DFT results

cubic zinc telluride by r²SCAN → static dielectric constant 10.5; vs observed: static permittivity 9.86 (298 K)
CoLi3Na2O4 (Pnnm) by r²SCAN+U (remark: without LO-TO splitting) → highest zone-center phonon 722 cm⁻¹
CdSO4 (Cmcm) by r²SCAN → bulk over shear modulus 2.15, longitudinal sound speed 4.82 km/s, transverse sound speed 2.58 km/s, mean sound speed 2.88 km/s, Debye temperature 364 K, minimum lattice thermal conductivity 1.0 W/(m K)
InAlP (In fraction 0.75)/AlAs grown on GaAs(001) by HSE06 + SOC → electron barrier from the first layer into the second -0.045 eV, hole barrier from the first layer into the second 0.014 eV, calculated first layer's gap 2.002 eV, calculated second layer's gap 1.971 eV